Computed values

According to r2SCAN+rVV10, the (0001) surface of InTe in P63/mmc (ending in Te over In, from the bulk band edges) has a surface ionization energy of 4.89 eV.

At the DFT (r2SCAN) level, Eu$_2$Si$_5$N$_8$ in Pmn2$_1$, No. 31 (remark: has imaginary modes) shows a most imaginary phonon frequency of -19 cm-1, a highest phonon frequency of 1156 cm-1 and a highest longitudinal phonon frequency at gamma of 1156 cm-1.

At the r2SCAN+rVV10 level, ZnHoCsSe$_3$ in Cmcm, No. 63 (at T = 300 K) shows a frequency below which heat is carried (50%) of 39 cm-1 and a frequency below which heat is carried (90%) of 102 cm-1.

At the DFT (r2SCAN) level, Mn$_6$YGe$_6$ in Immm, No. 71 shows a states at the Fermi level of 0.38 per eV per atom.